Crystal  Space group  Case  Theory  Remark  Result  observed
orthorhombic Sn5Sc2  Pmmn  -  r2SCAN meta-GGA  metallic, and in good metals electrons carry most of the heat  Pugh's ratio B/G 1.71; longitudinal acoustic velocity 4.23 km s⁻¹; shear wave velocity 2.43 km s⁻¹; average elastic wave velocity v_m 2.70 km s⁻¹; Debye temperature 277 K; minimum phonon thermal conductivity 0.60 W/(m K)  -
rhombohedral BeCs4Sb2(0001) surface  R-3m  -  r2SCAN+rVV10  -  surface energy per unit area 0.2 J/m2  -
rock-salt CoO  Fm-3m  -  r2SCANh  -  spin magnetic moment μ_S on the cobalt atom 2.58 μB  ordered moment = 3.8 μB (NaCl type, for Co, extrapolated to 0 K)
orthorhombic ZnAgLa3  Cmcm  -  r2SCAN meta-GGA  -  elastic stiffness C11 69.7 GPa; elastic stiffness C12 27.0 GPa; elastic stiffness C13 21.2 GPa; elastic stiffness C22 46.8 GPa; elastic stiffness C23 27.6 GPa; elastic stiffness C33 69.0 GPa  -
glassy Si0.9Sr0.1O1.051N0.566  -  -  r2SCAN meta-GGA  a learned potential made the glass  formation energy E_f -2.200 eV per atom  -
monoclinic SnLi2Se3  Cc  fluorine at the selenium position, 4a site at (0.29, 0.42, 0.9)  r2SCAN+rVV10 with HSE06 band edges  -  ε(0/−1) − E_v 1.29 eV; E_c − ε(0/−1) 0.91 eV  -
Rb2LiPO4  Cmc21  -  r2SCAN meta-GGA  -  hole polaron level above the VBM 2.16 eV; hole self-trapping energy 0.82 eV  -
monoclinic Ca3P3N7  P2/c  -  r2SCAN meta-GGA  -  3p orbital population per P atom (occupied states) 1.4; P 3p-band center vs. VBM (occupied states) -6.83 eV; 2p orbital population per N atom (occupied states) 4.5; N 2p-band center vs. VBM (occupied states) -3.25 eV  -
orthorhombic Ti3Y  Cmcm  -  PET-OMat-S (machine-learned potential)  -  atomic volume 21 Å³ per atom  -
α-tungsten carbide  -  -  r2SCAN meta-GGA  -  combined compliance S11 + S12 (0 K) 1.11 1/TPa; S13 at 0 K -0.19 1/TPa; S33 at 0 K 1.08 1/TPa  -
TaRhTe2  P2/c  -  r2SCAN meta-GGA  -  magnetic moment per atom 0.0 μ_B/atom  -
CsW2O6  Fd-3m  -  r2SCAN meta-GGA  -  DOS(E_F) (with SOC) 0.44 per eV per atom  -
ZrSe3(001) with a SrSn(111) overlayer  -  -  r2SCAN+rVV10  -  shortest film–substrate distance 2.78 Å; interface dipole potential step ΔV -1.45 eV  -
cubic VNaK2Cl6  Fm-3m  -  HSE06 hybrid DFT  -  largest absolute integrated magnetization in any V atomic sphere 1.74 μB  -
PbSe(100) with a LaS(100) overlayer  -  -  r2SCAN+rVV10  this method failed a lab check: work of separation  interface separation energy 1.11 J/m2  -
tetragonal SnCd2Sc  P4/mmm  -  r2SCAN meta-GGA  -  plasma energy 5.29 eV; root-mean-square Fermi velocity 8.59 ×10⁵ m/s; ρ_0 × λ 15.8 ×10⁻¹⁶ Ω m²; ω_p,min 4.80 eV; ħω_p (max) 5.52 eV; resistivity scaling figure of merit ρλ for the best axis 14.7 ×10⁻¹⁶ Ω m²  -